{"compound": "AlCo₂Ge₂", "space_group": "P-3m1, trigonal", "method": "DFT-r2SCAN", "cell volume [Å³]": 66.15, "number of formula units Z": 1}
{"compound": "S₃Sb₂", "space_group": "C2/m, monoclinic", "method": "PBE+D3(BJ)", "volume of the unit cell [Å³]": 476.5, "number of formula units Z": 4, "volume per atom [Å³]": 23.83}
{"compound": "FeNb₅Ta₂", "space_group": "Pbam, orthorhombic", "method": "DFT-r2SCAN", "unit cell volume [Å³]": 274.7, "number of formula units Z": 2, "volume per atom [Å³]": 17.17}
{"compound": "O₁₂Sc₆W", "space_group": "R-3, rhombohedral", "method": "HISS", "unit cell volume (hexagonal axes) [Å³]": 639.3, "number of formula units Z": 3}